MACE-MPA-0 (machine-learned potential) predicts that wilkmanite (trinickel tetraselenide) [C2/m, monoclinic] has an energy of formation of -0.28 eV per atom.
r²SCAN+rVV10 predicts that MgSiO2(CO3) [P1, triclinic] has an energy of formation of -2.38 eV per atom.
r2SCAN meta-GGA gives HfTi2IrAu2Al3 [Amm2] an energy of formation of -0.72 eV per atom.
r2SCAN meta-GGA predicts that YScZn2Sn2 [P63/mmc, hexagonal] has an energy of formation of -0.61 eV per atom.
r2SCAN meta-GGA predicts that thorium nitride [P-6m2, hexagonal] has an energy of formation of -1.30 eV per atom. In experiments on ThN (NaCl type, Fm-3m), the formation enthalpy is -2.02 eV/atom.
DFT-LDA predicts that Cs2CdS2 [Ibam, orthorhombic] has an energy of formation of -1.12 eV per atom.
r2SCAN meta-GGA gives LaIr5Si2 [Immm, orthorhombic] an energy of formation of -0.73 eV per atom.
r2SCAN meta-GGA predicts that Li4NiCu22 [F-43m, cubic] has an energy of formation of 0.00 eV per atom.